Calculated properties

Formula	Symmetry	Method	Result
Ca2CrTiO6	P21/c	r2SCAN+U	Curie point 44 K; magnetic transition temperature from mean-field theory (MFT) 65 K; TCW 65 K; spin wave (SW) bandwidth WSW 48 meV; spin-wave stiffness coefficient 54 meV Å²; exchange stiffness constant Aex 0.40 pJ/m
Tl2MnAuBr6	P1	r2SCAN+U+rVV10	Curie point 56 K; magnetic transition temperature from mean-field theory (MFT) 71 K; TCW 71 K; spin wave (SW) bandwidth WSW 13 meV; spin-wave stiffness coefficient 83 meV Å²; exchange stiffness constant Aex 0.45 pJ/m
CaCrF6	R-3	r2SCAN+U	Curie point 2.5 K; magnetic transition temperature from mean-field theory (MFT) 3.2 K; TCW 3.2 K; spin wave (SW) bandwidth WSW 1.1 meV; spin-wave stiffness coefficient 4.0 meV Å²; exchange stiffness constant Aex 0.03 pJ/m
Li3MnFeO6	C2	r2SCAN+U	Curie point 44 K; magnetic transition temperature from mean-field theory (MFT) 92 K; TCW -54 K
Sr2BiNiO6	I4/m	r2SCAN+U	Curie point 38 K; magnetic transition temperature from mean-field theory (MFT) 54 K; TCW 54 K; spin wave (SW) bandwidth WSW 44 meV; spin-wave stiffness coefficient 118 meV Å²; exchange stiffness constant Aex 0.37 pJ/m